Calculated properties

Ir2TiGa in Fm-3m / HSE06 / volume of the unit cell: 229.1 Å³ / number of atoms in the cell: 16
NiSe2 in P-1 / r²SCAN+rVV10 / cell volume V: 329.6 Å³ / number of atoms in the cell: 18
Na3InF6 in P21/c / r²SCAN / cell volume: 265.6 Å³ / number of atoms in the cell: 20
Al2P4N3As3 in Amm2 / rVV10 / cell volume V (24 atoms): 443.1 Å³